- Si6V7W3 (No. 189): r2SCAN heat of formation -0.50 eV per atom